Computed values

tetragonal Ta3Fe2SiC3 (space group P4/mmm) by DFT-r2SCAN → cell volume V 102.6 Å³, number of formula units Z 1
tetragonal Zr4NiGe (space group I422) by DFT-r2SCAN → conventional cell volume 231.1 Å³, number of formula units Z 2
M-yttrium orthotantalate (space group C2/c) by RPBE → unit cell volume (24 atoms) 310.0 Å³
monoclinic NiSe2I (space group C2/m) by r2SCAN+rVV10 → cell volume V 421.3 Å³, number of formula units Z 4
tetragonal YAg2Sn2 (space group P4/nmm) by DFT-r2SCAN → unit cell volume 236.0 Å³, number of formula units Z 2
trigonal Ta3Mo3Al2C4 (space group P3m1) by DFT-PBEsol → conventional cell volume (Z = 1) 152.0 Å³
Hf3TiC4 (space group I4/mmm) by DFT-r2SCAN → cell volume (16 atoms) 191.4 Å³
tetragonal Rh2Pt (space group I4/mmm) by r2SCAN+SOC → cell volume (6 atoms) 85.50 Å³